Computed values

- CaHfSb2 (R3m, No. 160): HSE theoretical band gap 0.00 eV
- CdTiWO6 (P312, No. 149): HSE theoretical band gap 4.26 eV
- BiSbTe (C2/m, No. 12), P = 1 GPa: HSE12 theoretical band gap 0.00 eV
- ZnxPb1−xSe (x = 0.857) (F-43m, No. 216), configurationally random alloy: HSE (remark: The cell didn't keep the structure that is given, since its atoms moved up to 1.3 Å from their sites, so its values are those of a distorted form) theoretical band gap 1.87 eV